{"compound": "cubic ScNi", "space_group": "Pm-3m, cubic", "method": "r2SCAN", "conventional cell volume [Å³]": 31.14, "number of atoms in the cell": 2}
{"compound": "cubic IrPt3", "space_group": "Pm-3m, cubic", "method": "PBE", "volume of the conventional unit cell [Å³]": 61.31, "number of atoms in the cell": 4}